Computed values

Q: What does PBEsol give for Pd₅V(010) (Cmmm) (22.8 Å thick layer)?
A: The surface energy is 1.68 J/m2.

Task: estimate the r2SCAN result for CdSSnTe (I-4m2).
Answer: energy of formation -0.38 eV/atom

Task: estimate the r2SCAN result for hexagonal GeMn₃.
Answer: shear modulus 61 GPa

Q: What does r2SCAN give for Cu₂RuSc₃ (P4/mmm)?
A: The plasma frequency is 5.23 eV, the rms Fermi velocity is 5.47 ×10⁵ m/s, the resistivity times mean free path is 10.2 ×10⁻¹⁶ Ω m², the lowest plasma frequency is 5.01 eV, the highest plasma frequency is 5.65 eV and the resistivity times mean free path along best axis is 9.06 ×10⁻¹⁶ Ω m².

Task: estimate the r2SCAN result for Ir₅MnRu₂ (I4/mmm).
Answer: electrons per atom (filled shells, Mn 3d) 5.6, band centre from the Fermi level (filled shells, Mn 3d) -2.99 eV, electrons per atom (filled shells, Ru 4d) 7.1, band centre from the Fermi level (filled shells, Ru 4d) -3.39 eV, electrons per atom (filled shells, Ir 5d) 7.9 and band centre from the Fermi level (filled shells, Ir 5d) -3.69 eV

Q: What does r2SCAN give for Au₆Ba₂PtZn (C2/m)?
A: The states at Fermi level with spin-orbit coupling is 0.38 per eV per atom.

Task: estimate the r2SCAN+rVV10 result for Rb6HCl5 (C2/m).
Answer: volume 33.9 Å³/atom

Task: estimate the HSE06 result for a pair made of a Sn substitutional on Zn and a Sn substitutional on Zn in wurtzite zinc oxide (P6₃mc).
Answer: binding energy (positive if they attract) (Fermi level at the conduction band's bottom) 0.14 eV and binding energy (positive if they attract) (between neutral defects) 0.14 eV

Q: What does r2SCAN+rVV10 give for C4H10N2O10Zn (C2/c)?
A: The gap slope with pressure is -33.5 meV/GPa, the computed gap slope with log volume is 0.85 eV, the computed least direct gap slope with log volume is 0.74 eV and the hydrostatic bulk modulus is 25.4 GPa.

Task: estimate the r2SCAN with HSE06 band edges result for interstitial N in baddeleyite-type NbON (P21/c) (in equilibrium with the phases into which the crystal would decompose) (remark: further charges may be stable).
Answer: formation energy with Fermi level at valence band top (charge +3) 1.63 eV, formation energy with Fermi level at valence band top (charge +2) 2.48 eV, formation energy with Fermi level at valence band top (charge +1) 3.23 eV, formation energy with Fermi level at valence band top (charge 0) 5.40 eV and formation energy with Fermi level at valence band top (charge -1) 6.64 eV

Q: What does r2SCAN+rVV10 give for Cmc21 Ca3Ti2O7(110) on P-1 HfZrO4(001) [baddeleyite (001)]?
A: The work of separation is 2.11 J/m², the shortest distance across is 1.90 Å and the interface dipole is -1.58 eV.

Task: estimate the r2SCAN result for BaO₈Si₃Zn (P-1).
Answer: field gradient Vzz (Ba) 15.3 ×10²¹ V/m², field gradient's asymmetry (Ba) 0.72, quadrupole coupling size (Ba) 87.5 MHz, highest NQR line (Ba) 47.3 MHz, field gradient Vzz (Zn) 4.67 ×10²¹ V/m² and field gradient's asymmetry (Zn) 0.86

Q: What does r2SCAN+rVV10 give for Cd₃₁NbSe₈Te₂₄ (Cmm2)?
A: The volume is 32.9 Å³/atom.

Task: estimate the r2SCAN result for Mn₂O₃Pr₂Se₂ (I4/mmm) (at T = 300 K).
Answer: median free path (heat carriers) 3.6 nm, median speed (heat carriers) 2.7 km/s and median lifetime (heat carriers) 1.2 ps

Task: estimate the r2SCAN result for EuF₇K₃ (Cm).
Answer: energy above hull 15 meV/atom, cohesive energy 4.09 eV/atom and density 3.25 g/cm³

Task: estimate the r2SCAN result for ordered Mg₀.₅Cd₀.₅S (I4₁/amd) (at T = 300 K).
Answer: lattice thermal conductivity (a) 3.9 W/(m K), lattice thermal conductivity (b) 3.9 W/(m K) and lattice thermal conductivity (c) 3.1 W/(m K)

Q: What does r2SCAN give for Fe5Al8 (I-43m)?
A: The volume is 13.2 Å³/atom.

Task: estimate the r2SCAN result for CSc₂Si₂W₂ (C2/m).
Answer: field gradient Vzz (Si) 2.93 ×10²¹ V/m², field gradient's asymmetry (Si) 0.58, field gradient Vzz (C) -3.42 ×10²¹ V/m² and field gradient's asymmetry (C) 0.38

Q: What does r2SCAN+rVV10 give for Ca₃SnTe₄ (P4/mmm)?
A: The electron density of states mass is 0.49 m_e, the effective density of conduction states at 300 K is 8.6e+18 per cm³, the distance to the next conduction band is 0.09 eV, the hole mass is 0.11 m_e, the hole density of states mass is 0.57 m_e and the effective density of valence states at 300 K is 1.1e+19 per cm³.

Q: What does r2SCAN+rVV10 give for C₁₆H₁₄Cl₂N₄OZn (P-1)?
A: The electrons per atom (filled shells, N 2p) is 3.2, the band centre from the valence band top (filled shells, N 2p) is -5.50 eV, the electrons per atom (filled shells, H 1s) is 0.7, the band centre from the valence band top (filled shells, H 1s) is -6.34 eV, the electrons per atom (filled shells, Cl 3p) is 5.7 and the band centre from the valence band top (filled shells, Cl 3p) is -1.65 eV.

Q: What does RPA@PBEsol give for ordered FeSn₀.₅Ge₀.₅ (Fm-3m) (remark: doubtful: it includes the strain energy of another functional's geometry)?
A: The energy of formation is 0.26 eV/atom.

Q: What does r2SCAN+U give for CaO₄V₂ (P1)?
A: The distance to the next valence band of its spin is 0.07 eV.

Task: estimate the r2SCAN+rVV10 result for Hg₂Ni₂Tm₃ (Cmmm).
Answer: density 12.11 g/cm³, energy above competing phases 8 meV/atom and states at Fermi level 0.55 per eV per atom

Task: estimate the HSE06 result for H₄KNaPd (I-4m2).
Answer: computed least direct gap 3.53 eV and computed band gap with spin-orbit coupling 3.48 eV

Q: What does r2SCAN give for CaLa5Ga3 (P63/mcm)?
A: The interband ε2 (0.5 eV) is 57, the interband ε2 (0.75 eV) is 44, the interband ε2 (1 eV) is 37, the interband ε2 (1.25 eV) is 34, the interband ε2 (1.5 eV) is 33 and the interband ε2 (2 eV) is 25.

Task: estimate the r2SCAN result for BiLi₃Se₆Y₂ (C2/m).
Answer: energy above hull 4 meV/atom, cohesive energy 4.11 eV/atom, density 5.17 g/cm³ and formation energy with spin-orbit coupling -1.549 eV/atom

Q: What does r2SCAN give for Hf3TiIn4 (Pmna)?
A: The electrons per atom (filled shells, Hf 5d) is 3.1, the band centre from the Fermi level (filled shells, Hf 5d) is -1.70 eV, the electrons per atom (filled shells, Ti 3d) is 2.8, the band centre from the Fermi level (filled shells, Ti 3d) is -1.17 eV, the electrons per atom (filled shells, In 5s) is 1.0 and the band centre from the Fermi level (filled shells, In 5s) is -6.06 eV.

Task: estimate the r2SCAN result for CuAu-ordered In₀.₅Ga₀.₅P (at T = 600 K).
Answer: cubic forces at classical thermal displacements percent of harmonic 22, four phonon percent of heat carrying phonons scattering 38 and tunnelling percent of conductivity 0.00

Q: What does r2SCAN+U give for Tl3UBr6 (P21/c)?
A: The electrons per atom (filled shells, Br 4p) is 5.3 and the band centre from the valence band top (filled shells, Br 4p) is -3.28 eV.

Task: estimate the r2SCAN+rVV10 result for BaPd(010)/YH₂(111), lattice match 2.
Answer: work of separation 0.560 J/m², shortest distance across 2.88 Å and contact potential -0.781 eV

Task: estimate the r2SCAN result for AlFeGa₂ (P-42₁m).
Answer: volume 15.4 Å³/atom

Q: What does r2SCAN give for CeGdO₂S (P3m1)?
A: The energy above hull is 10 meV/atom, the cohesive energy is 6.72 eV/atom and the density is 6.64 g/cm³.